First-principles data

When a random alloy of B0.967Ir0.033As (F-43m) is calculated with DFT (r2SCAN), the cell volume per atom is 13.9 A^3/atom.
When a BiInPd2Hf2(101) slab (I-42d) (terminated by half a plane of Pd over HfBi, Pd and HfIn) is calculated with DFT (r2SCAN), the surface energy γ is 1.52 J/m².
We ran DFT (r2SCAN) on Cu2SrO2 (I4_1/amd) (+2% [001] uniaxial strain) and found that its lowest optical-branch frequency at the BZ center (negative for an imaginary mode) is 49.89 cm⁻¹, its mean phonon thermal conductivity κ_ph at a temperature of 300 K is 3.301 W/m-K, its phonon thermal conductivity perpendicular to the c-axis at 300 K is 3.267 W/m-K, its κ_L,c(300 K) is 3.369 W/m-K and its direction-averaged lattice contribution to the thermal conductivity at 300 K with every element isotopically pure is 3.318 W/m-K.
We ran hybrid DFT (HSE06) on N replacing O (N_O) in S2I2O11 (P2_1/c) (4e site (0.25, 0.22, 0.81)) and found that its (1+/0) level relative to the valence band maximum is 0.81 eV, its (1+/0) level's depth below the conduction band minimum is 3.52 eV, its (0/1-) level relative to the valence band maximum is 1.92 eV and its (0/1-) level's depth below the conduction band minimum is 2.42 eV.
We ran hybrid DFT (HSE06) on PdGe2O6 (P-31m) and found that its cell volume per atom is 9.5 A^3/atom.
When GaInZnS4 (I-4) (absolute temperature 300 K) is calculated with DFT (r2SCAN), the single-grain lattice thermal conductivity κ_l (a axis, 100 nm grain) is 3.9 W/m-K, the lattice contribution to the thermal conductivity along b within one grain of size 100 nm is 3.9 W/m-K and the grain-interior phonon thermal conductivity parallel to c at 100 nm grain size is 5.3 W/m-K.
When In substituting for Sr in double perovskite Sr2AlTaO6 (Fm-3m) (25% In) is calculated with DFT (LDA) (remark: doubtful), the total spin moment per cell is 0.261 Bohr magnetons and the largest single-site spin moment (m_max) is 0.122 Bohr magnetons.
When Ca2LaAu3 (Cmmm) is calculated with DFT (r2SCAN), the bulk resistivity times mean free path along the axis where the product is largest is 19.0 ×10⁻¹⁶ Ω m².
When TiCs2Br2F4 (I4/mmm) is calculated with r2SCAN+rVV10, the electron band mass is 17.00 m0.
When an YLa4Mg5(101) slab (P4/mmm) (t_film = 11.4 Å) is calculated with DFT (r2SCAN), the surface energy γ is 0.93 J/m².
We ran DFT (r2SCAN) on CaMgZn2Al (I-4m2) (+0.75% biaxial strain in the (001) plane) (remark: without LO-TO splitting) and found that its highest phonon wavenumber at q = 0 (without LO–TO splitting) is 267 cm⁻¹.
When GaNi4Sr2Ge3 (P-4m2) is calculated with DFT (r2SCAN), the Sr-site V_zz is 1.26 ×10²¹ V/m², the η_Q(Sr) is 0.28, the Sr quadrupolar coupling constant C_Q (absolute value) is 9.26 MHz, the maximum strontium nuclear quadrupole resonance (NQR) frequency is 1.53 MHz, the Ga-site V_zz is -3.69 ×10²¹ V/m² and the η_Q(Ga) is 0.00.
When non-crystalline Zn22Sn13.4W3.9O60.6 is calculated with r2SCAN+rVV10 (remark: a learned potential made the glass; this method failed its lab check; its conductivities tend to be low), the κ_AF at 600 K is 0.858 W/m-K.
We ran DFT (r2SCAN) on IrNbTa2 (P4_2/mmc) and found that its plasma frequency is 3.94 eV, its rms band velocity at the Fermi level is 5.23 ×10⁵ m/s, its ρλ is 17.2 ×10⁻¹⁶ Ω m², its minimum plasma frequency is 3.94 eV, its maximum plasma energy ħω_p is 3.95 eV and its ρ × λ (best axis) is 17.1 ×10⁻¹⁶ Ω m².
We ran r2SCAN+rVV10 with HSE06 band edges on a bilayer with PbBi2Te4 on top of PtSTe (remark: unreliable, as it has next to no gap; this method failed a lab check: barrier for holes) and found that its valence band offset (PtSTe relative to PbBi2Te4) is 0.522 eV.
When VPd (Pmma) (+1.5% uniaxial strain along [100]) is calculated with rev-vdW-DF2, the lowest optical-branch frequency at the BZ center (negative for an imaginary mode) is 55.90 cm⁻¹.
We ran DFT (r2SCAN) on Pt6PdCa2SrB2 (R-3m) and found that its Pt–B nearest-neighbor distance is 2.18 Å, its Pd–Pt nearest-neighbor distance is 2.78 Å, its Sr–Pt nearest-neighbor distance is 3.16 Å and its Ca–Pt nearest-neighbor distance is 3.20 Å.
We ran r2SCAN+rVV10 on C3H7NO2S (P2_1/c) and found that its E_hull is 124 meV per atom, its cohesive energy of the solid is 4.25 eV atom⁻¹ and its density ρ is 1.50 g/cm^3.
We ran DFT (r2SCAN) on Sr2NF (Fd-3m) and found that its Sr-site V_zz is 5.33 ×10²¹ V/m², its η_Q(Sr) is 0.00, its Sr quadrupolar coupling constant C_Q (absolute value) is 39.3 MHz, its maximum strontium nuclear quadrupole resonance (NQR) frequency is 6.56 MHz, its N-site V_zz is -0.85 ×10²¹ V/m² and its η_Q(N) is 0.00.
We ran DFT (r2SCAN) on Rh6MgSiSb3 (P-6m2) and found that its shear modulus μ is 35.1 GPa, its Young's modulus of elasticity is 98.7 GPa, its Poisson's ratio ν is 0.40, its density ρ is 9.35 g/cm^3, its bulk modulus (K) is 172 GPa and its universal anisotropy index A^U is 2.3.
When a zinc-blende CdS(100) slab (terminated by half a plane of Cd over S, from the bulk band edges) is calculated with DFT (r2SCAN), the surface EA is 4.29 eV. Measurements on CdS (P63mc) find a surface electron affinity of 4.5 eV.
When Nb3Ti4 (P2_1/m) is calculated with DFT (r2SCAN), the density ρ is 6.32 g/cm^3.
We ran vdW-DF-C09 on Ni2RuCoSi2 (Pmn2_1) and found that its net magnetization is 0.00 Bohr magnetons per atom.
When ThCaK2Se4 (P2/m) (absolute temperature 300 K) is calculated with r2SCAN+rVV10, the phonon thermal conductivity along the a axis is 2.4 W/m-K, the lattice thermal conductivity along the b axis is 3.9 W/m-K and the lattice thermal conductivity along [001] is 1.8 W/m-K.
When Zn17Sr2 (R-3m) is calculated with DFT (r2SCAN), the average Bader charge of Sr is 1.30 e and the average Bader charge of Zn is -0.15 e.
We ran PET-OMat-S (machine-learned potential) on AuSn2Bi (R-3m) and found that its cell volume per atom is 27.6 A^3/atom.
We ran r2SCAN with HSE06 band edges on S on Zn's site in Zn2SeS (R3m) (site 3a at 0 0 0) (remark: further charges may be stable) and found that its (2+/1+) level relative to the valence band maximum is 0.13 eV, its (2+/1+) level's depth below the conduction band minimum is 2.48 eV, its (1+/0) level relative to the valence band maximum is 0.54 eV, its (1+/0) level's depth below the conduction band minimum is 2.08 eV, its (0/2-) level relative to the valence band maximum is 1.58 eV and its (0/2-) level's depth below the conduction band minimum is 1.03 eV.
When Hg2MgTe3 (Imm2) is calculated with r2SCAN+rVV10, the cell volume per atom is 34.2 A^3/atom.
When Ru2PbLiO8 (C2/m) is calculated with DFT (r2SCAN), the D(E_F) is 0.21 per eV per atom.
When Sc2IrPtIn4 (Amm2) is calculated with DFT (r2SCAN), the Sc-3d N(E_F) per eV per Sc atom is 0.71, the Ir-5d N(E_F) per eV per Ir atom is 0.27, the Pt-5d N(E_F) per eV per Pt atom is 0.13, the In-5s N(E_F) per eV per In atom is 0.036 and the In-5p N(E_F) per eV per In atom is 0.29.
When B2 PdAl (Pm-3m) is calculated with DFT (r2SCAN), the 11 component of the elastic stiffness tensor in Voigt notation is 213 GPa, the 12 component of the elastic stiffness tensor in Voigt notation is 151 GPa and the 44 component of the elastic stiffness tensor in Voigt notation is 93.0 GPa.
When Al2CuNiPt2Ti2 (P-4m2) (-3% [001] uniaxial strain) is calculated with MACE-MPA-0 (machine-learned potential) (remark: without LO-TO splitting), the highest phonon wavenumber at q = 0 (without LO–TO splitting) is 312 cm⁻¹.